Crystal	Space group	Theory	Result
SrNi2P2	I4/mmm	SevenNet-0 (machine-learned potential)	unit cell volume (10 atoms) 167.4 Å³
TaTiSi4	C2/m	PET-OMAD-S (machine-learned potential)	volume of the conventional unit cell 169.6 Å³; number of formula units Z 2; volume per atom 14.13 Å³
In2CuMnS4	Amm2, orthorhombic	MACE-MPA-0 (machine-learned potential)	cell volume V 370.2 Å³; number of atoms in the cell 16
IrPt5	C2/m, monoclinic	PET-MAD-S 1.6 (machine-learned potential)	unit cell volume (12 atoms) 182.0 Å³
BaCo4S4	Cmmm	r2SCAN	volume of the unit cell 361.6 Å³; number of atoms in the cell 18
VMoAlGe3	Cm, monoclinic	MACE-MPA-0 (machine-learned potential)	cell volume V (24 atoms) 362.7 Å³; volume per atom 15.11 Å³
MgZnO2	P3m1	r2SCAN	volume of the conventional unit cell 47.24 Å³; number of atoms in the cell 4
Mg2Zn2GaAsSe4	R3m, rhombohedral	r2SCAN	unit-cell volume (hexagonal axes, 30 atoms) 723.0 Å³
Sc4RhAg2In	R-3m, rhombohedral	r2SCAN	cell volume (hexagonal axes, 24 atoms) 471.4 Å³; volume per atom 19.64 Å³
Y2OsNiGe4	Amm2	HSE06	unit cell volume (Z = 2) 295.6 Å³; volume per atom 18.47 Å³
BaSnZr2O6	Amm2, orthorhombic	WC	cell volume V 292.0 Å³; number of formula units Z 2
GaB2N2As	Fmm2, orthorhombic	rev-vdW-DF2	volume of the conventional unit cell 297.2 Å³; number of formula units Z 4
Ti2CN	R-3m, rhombohedral	GFN1-xTB (tight binding)	conventional cell volume (hexagonal axes) 114.1 Å³; number of formula units Z 3
BeS	P42/mnm	HSE06	unit cell volume 119.8 Å³; number of formula units Z 4
AuAlTe2	P-3m1, trigonal	PET-OMat-S (machine-learned potential)	volume of the conventional unit cell (4 atoms) 99.86 Å³; volume per atom 24.97 Å³
Ti2RuSi2	P4/mbm, tetragonal	r2SCAN	volume of the conventional unit cell 145.2 Å³; number of atoms in the cell 10; volume per atom 14.52 Å³
Ga4AlP4As	I-4m2	PBEsol	unit cell volume 413.4 Å³; number of atoms in the cell 20; volume per atom 20.67 Å³
Ge2BiSbSe6	R3	r2SCAN+rVV10	volume of the conventional unit cell (hexagonal axes, Z = 3) 819.3 Å³
Li2CuAs	P6_3/mmc, hexagonal	HSE06	conventional cell volume 119.8 Å³; number of formula units Z 2
Sm3Mg3Ag2In	P-62m	PBE	unit cell volume (9 atoms) 228.2 Å³
GdInGa2O6	Cm, monoclinic	PBE	conventional cell volume (20 atoms) 259.9 Å³
BaLa8CoSi6O26	P1, triclinic	r2SCAN+U	cell volume 580.4 Å³; number of atoms in the cell 42
YMg3N3	Pnma	r2SCAN	unit cell volume (28 atoms) 374.1 Å³; volume per atom 13.36 Å³
ScAlN2	C2/m, monoclinic	PBEsol	cell volume 183.2 Å³; number of formula units Z 4; volume per atom 11.45 Å³